Simulation summary

HSE06 + spin-orbit coupling run on Cu2CdGeTe2S2 (C2) finished: intrinsic carrier concentration at 600 K = 1.1e+15 cm⁻³, intrinsic carrier concentration at 900 K = 6.9e+16 cm⁻³
r2SCAN + spin-orbit coupling run on orthorhombic Cu₂CdGeS₄ (remark: The undoped crystal's own electrons and holes change the coefficient by 10 μV/K or more up to 10¹⁹ per cm³ at 900 K, and the second set's often at heavier doping and lower temperature too. Those values hang on the gap, and on giving electrons and holes the same relaxation time. r2SCAN usually makes a gap too narrow. HSE06 gives these bands a gap of 1.67 eV) finished: intrinsic carrier concentration at 600 K = 1.1e+16 cm⁻³, intrinsic carrier concentration at 900 K = 3.4e+17 cm⁻³
r2SCAN + spin-orbit coupling run on monoclinic AgAlTeSe (Cc, no. 9) finished: intrinsic carrier concentration at 900 K = 1.2e+15 cm⁻³
HSE06 + spin-orbit coupling run on orthorhombic NbIrSi (Pnma, no. 62) finished: intrinsic carrier concentration at 300 K = 5.5e+20 cm⁻³, intrinsic carrier concentration at 600 K = 6.3e+20 cm⁻³, intrinsic carrier concentration at 900 K = 7.7e+20 cm⁻³
HSE06 + spin-orbit coupling run on orthorhombic CsLuCdTe₃ (Cmcm, no. 63) finished: intrinsic carrier concentration at 900 K = 3.7e+14 cm⁻³
r2SCAN + spin-orbit coupling run on cubic CdPo (F4̄3m, no. 216) (remark: The undoped crystal's own electrons and holes change the coefficient by 10 μV/K or more up to 10¹⁹ per cm³ at 300 K, up to 10¹⁹ at 600 K and up to 10²⁰ at 900 K, and the second set's often at heavier doping and lower temperature too. Those values, of which some even have their sign reversed, hang on the gap, and on giving electrons and holes the same relaxation time. r2SCAN can close a real gap. HSE06 gives these bands no gap) finished: intrinsic carrier concentration at 300 K = 2.2e+18 cm⁻³, intrinsic carrier concentration at 600 K = 7e+18 cm⁻³, intrinsic carrier concentration at 900 K = 1.4e+19 cm⁻³
HSE06 + spin-orbit coupling run on monoclinic Ba₂Cu₂S₃ (C2/m, no. 12) finished: intrinsic carrier concentration at 900 K = 1.3e+16 cm⁻³
HSE06 + spin-orbit coupling run on orthorhombic MgHgTe₂ (Pmn2₁, no. 31) finished: intrinsic carrier concentration at 600 K = 1.9e+14 cm⁻³, intrinsic carrier concentration at 900 K = 1.6e+16 cm⁻³